With r²SCAN+U+rVV10, we obtain for triclinic InSn$_{2}$VCl$_{8}$ (space group P$\bar{1}$) an energy above hull of 86 meV/atom, a density of 3.58 g/cm³ and a formation energy with spin-orbit coupling of -1.201 eV/atom.
Calculations on orthorhombic La$_{2}$Pd$_{2}$Si (space group Immm) with r²SCAN yield an elastic constant (C11) of 147 GPa, an elastic constant (C12) of 61.7 GPa, an elastic constant (C13) of 79.8 GPa, an elastic constant (C22) of 143 GPa, an elastic constant (C23) of 67.4 GPa and an elastic constant (C33) of 128 GPa.
With r²SCAN+SOC, we obtain for orthorhombic Ti$_{6}$MoFe$_{5}$ (space group Cmmm) a spin magnetisation of 0.19 T.
With r²SCAN+U shifted to the HSE06 gap, we obtain for Li6CoBr6Cl2 (space group R-3m) a refractive index at long wavelengths of 1.81, an electronic permittivity of 3.28, a refractive index at 589 nm of 1.84, a Abbe number of 36, an onset of direct absorption at 1 per μm of 4.31 eV and a theoretical onset above band gap of 0.54 eV.
With r²SCAN, we obtain for hexagonal Zr$_{3}$Cu$_{3}$Al$_{2}$ (space group P6$_{3}$/mcm) a plasma frequency of 2.48 eV, a rms Fermi velocity of 2.32 ×10⁵ m/s, a resistivity times mean free path of 21.0 ×10⁻¹⁶ Ω m², a lowest plasma frequency of 2.07 eV, a highest plasma frequency of 3.13 eV and a resistivity times mean free path along best axis of 14.7 ×10⁻¹⁶ Ω m².
With r²SCAN, we obtain for Cs3Au2Br (space group P4/mmm) an electron mass (in the ab plane) of 0.33 m_e and an electron mass (along c) of 2.6 m_e.
With TPSS, we obtain for monoclinic ordered Ga$_{0.625}$Al$_{0.375}$Sb$_{0.875}$As$_{0.125}$ (space group Pm) (remark: doubtful: it includes the strain energy of another functional's geometry) a formation energy of -0.1 eV per atom.
With r²SCAN, we obtain for Sc3MgPt4 (space group P4/mmm) a shear modulus of 40.9 GPa, a Young's modulus of 112 GPa, a Poisson ratio of 0.37, a density of 11.3 g/cm³, a hydrostatic bulk modulus of 144 GPa and a universal anisotropy index of 1.2.
Calculations on tetragonal RhCu$_{4}$Al$_{5}$ (space group P4/m) with PBEsol yield a lowest optical phonon at the zone centre (negative if imaginary) of 101.3 cm⁻¹.
Calculations on orthorhombic Ni$_{3}$Fe$_{2}$Co (space group Amm2) with PET-OMat-S (machine-learned potential) (remark: without LO-TO splitting) yield a highest zone-center phonon of 282 cm⁻¹.
With r²SCAN+rVV10, we obtain for tetragonal C$_{8}$H$_{4}$CuN$_{4}$NiS$_{4}$ (space group P4$_{2}$/mmc) a permittivity at 633 nm (ε1) of 2.9 and a permittivity at 633 nm (ε2) of 1.2.
Calculations on La6Ir4Pd (space group I-42m) with r²SCAN yield a mean Bader basin volume (La) of 23.0 Å³, a mean Bader basin volume (Ir) of 30.7 Å³ and a mean Bader basin volume (Pd) of 22.2 Å³.
With r²SCAN, we obtain for orthorhombic Co$_{2}$ZnIn (space group Pmmm) a wavelength (dip in reflectance) of 660 nm and a reflectance (dip in reflectance) of 38 %.
Calculations on orthorhombic ordered Rb$_{0.5}$Li$_{0.5}$Te$_{0.5}$S$_{1.5}$ (space group Cmcm) with r²SCAN+SOC yield a valence spin splitting of 0.00 meV, a valence spin splitting coefficient α of 0.00 eV Å, a conduction spin splitting of 0.00 meV and a conduction spin splitting coefficient α of 0.00 eV Å.
With r²SCAN, we obtain for rhombohedral ordered AlP$_{0.5}$Sb$_{0.5}$ (space group R3m) (under 3 GPa) a theoretical smallest direct gap of 0.952 eV.
Calculations on a neutral Mo vacancy in Mg3MoO6 (space group R3) (Mo-rich) with r²SCAN yield a formation energy of 14.9 eV.
With r²SCAN+rVV10 with HSE06 band edges, we obtain for Br on Te's site in GaGeTe (space group R-3m) (in the growth that favours it most) (remark: further charges may be stable) a formation energy with Fermi level at valence band top (charge +1) of 0.61 eV, a formation energy with Fermi level at valence band top (charge 0) of 1.42 eV and a formation energy with Fermi level at valence band top (charge -1) of 2.04 eV.
Calculations on $\mathrm{Ti_{Si}}$ in a-Hf$_{16.67}$Si$_{16.67}$O$_{66.67}$ (averaged over sites) with HSE06 (remark: this method failed its lab check; a learned potential made the glass) yield a transition level above valence band (0/-1) of 4.80 eV, a transition level below conduction band (0/-1) of 1.14 eV, a transition level above valence band (-1/-2) of 5.32 eV, a transition level below conduction band (-1/-2) of 0.62 eV, a transition level above valence band (0/-2) of 5.06 eV and a transition level below conduction band (0/-2) of 0.88 eV.
Calculations on a-Hf$_{0.51}$La$_{0.37}$Zr$_{0.12}$O$_{0.797}$N$_{0.679}$ with r²SCAN+rVV10 (remark: a learned potential made the glass) yield a harmonic heat capacity (500 K) of 0.320 J/(g K) and a harmonic heat capacity (600 K) of 0.329 J/(g K).
Calculations on orthorhombic Mg$_{3}$B$_{5}$C (space group Amm2) with r²SCAN yield a formation energy of -0.2 eV per atom.
With r²SCAN, we obtain for Hf3ZrSn2C2 (space group P3m1) a mean Bader basin volume (Hf) of 13.8 Å³, a mean Bader basin volume (Zr) of 14.2 Å³, a mean Bader basin volume (Sn) of 27.8 Å³ and a mean Bader basin volume (C) of 14.4 Å³.
With r²SCAN+rVV10, we obtain for La6RhTe2 (space group P-62m) a magnetisation of 0.026 T and a spin polarisation at Fermi level of 6 %.
Calculations on a (001)-oriented surface of monoclinic niobium(III) oxide (Nb$_{2}$O$_{3}$) (space group C2/c) (thickness t = 9.2 Å) with PBEsol yield a work function of 3.9 eV.
With HSE06, we obtain for tetragonal Mo$_{3}$Si$_{2}$ (space group P4/mbm) an elastic constant C33 of 345.9 GPa, an elastic constant C44 of 163.5 GPa, a Poisson's ratio (Hill average) of 0.326, a longitudinal speed of sound in a polycrystal of 6.901 km/s, a transverse speed of sound in a polycrystal of 3.507 km/s and an elastic Debye temperature of 485.2 K.
With r²SCAN, we obtain for Ce2Fe17H3 (space group R-3m) a volume of 12 Å³ per atom.
Calculations on tetragonal Au$_{7}$GaSn$_{2}$Sb$_{2}$ (space group I4/mmm) with r²SCAN yield a colour CIELAB (L*) of 87, a colour CIELAB (a*) of -1, a colour CIELAB (b*) of 5 and a colour CIELAB (C*) of 5.
Calculations on Li6NI2Br (space group I4/m) with HSE06 yield a theoretical band gap of 3.5 eV.
With B3LYP, we obtain for CsNO3 (space group P31) a formation energy of -1.0 eV per atom. Experimentally, it has a formation enthalpy of -495 kJ/mol (hexagonal).
With r²SCAN, we obtain for tetragonal ordered K$_{0.25}$Rb$_{0.75}$SrBi (space group I4mm) (under biaxial strain of +2.4% in the (001) plane) an energy relative to the unstrained cell of 3.459 meV/atom and a mean in-plane stress, positive in tension of 0.464 GPa.
With r²SCAN+rVV10, we obtain for monoclinic La$_{4}$PNTe$_{2}$ (space group P2/m) a formation energy of -1.7 eV per atom.
Calculations on monoclinic Zr$_{3}$Ru$_{2}$Ga$_{4}$ (space group C2/m) with r²SCAN yield an electrons per atom (filled shells, Zr 4d) of 3.0, a band centre from the Fermi level (filled shells, Zr 4d) of -2.10 eV, an electrons per atom (filled shells, Ru 4d) of 7.4, a band centre from the Fermi level (filled shells, Ru 4d) of -2.35 eV, an electrons per atom (filled shells, Ga 4s) of 1.1 and a band centre from the Fermi level (filled shells, Ga 4s) of -6.93 eV.
With r²SCAN+rVV10, we obtain for bilayer FeOCl a work of separation of 0.224 J/m², a shear stiffness of 18.5 GPa/nm and a gap between the layers' outermost nuclei of 2.657 Å.